Computed values

Q: What does optB86b-vdW give for W₄S₅Se₃ (P3m1)?
A: The unit cell volume is 227.0 Å³ and the number of formula units Z is 1.

Task: estimate the PET-MAD-S 1.6 (machine-learned potential) result for Na2PtSe2 (Cmc21).
Answer: unit-cell volume (20 atoms) 451.8 Å³

Task: estimate the r2SCAN meta-GGA result for Ru₄Zr₂NbGe₂Si₂ (Immm).
Answer: unit cell volume (Z = 2) 345.7 Å³

Q: What does r2SCAN meta-GGA give for Al₃Ti₇B₂₀ (P6/mmm)?
A: The unit-cell volume (30 atoms) is 255.0 Å³.

Q: What does DFT-LDA give for Mo (I4/mmm)?
A: The cell volume is 30.87 Å³ and the number of atoms in the cell is 2.

Task: estimate the rev-vdW-DF2 result for Hf3S5Se (Cm).
Answer: unit cell volume (Z = 2) 404.9 Å³

Task: estimate the EAM (force field) result for CoPtAl5 (Cm).
Answer: unit cell volume 211.6 Å³, number of formula units Z 2 and volume per atom 15.11 Å³

Task: estimate the DFT (PBEsol) result for Sn₅C₃Ge₂ (I4̄m2).
Answer: cell volume (20 atoms) 406.8 Å³